Simulation summary

NbVF6 (P2/c) | r²SCAN+U | magnetic moment per formula unit 4.0 μB
Hf-Ti-V compound Hf3Ti5V (P-62m, No. 189) | r2SCAN | magnetic moment per formula unit 0.83 μB
lanthanum yttrium chromium nitride (LaYCrN4) (Cmcm, No. 63) | r2SCAN | magnetic moment per formula unit 0.00 μB
Ni5Cu (P4/mmm) | PBEsol+SOC | magnetic moment per formula unit 2.71 μB
Fe-Cu-Pd-Mn compound Fe6Cu3PdMn2 (P4/mmm, No. 123) | r2SCAN (remark: another spin order may be lower) | magnetic moment per formula unit 24.45 μB
mercury cadmium zinc selenide (Hg2CdZnSe4) (I-4, No. 82) | r²SCAN+rVV10 | magnetic moment per formula unit 0.00 μB
Hf2Ni2Sn (Pmn21) | r2SCAN | magnetic moment per formula unit 0.00 μB
indium molybdenum oxide (InMoO3) (R32, No. 155) | r²SCAN+U | magnetic moment per formula unit 0.00 μB
FeTa3S6 (P6322) | r2SCAN | magnetic moment per formula unit 0.00 μB
thallium sulfide (TlS) (C2, No. 5) | r²SCAN+rVV10 | magnetic moment per formula unit 0.00 μB
Ca-In-Sn compound CaInSn (P63/mmc, No. 194) | PBEsol | magnetic moment per formula unit 0.00 μB
Sn2GeAs4 (P-421m) | r²SCAN+rVV10 | magnetic moment per formula unit 0.00 μB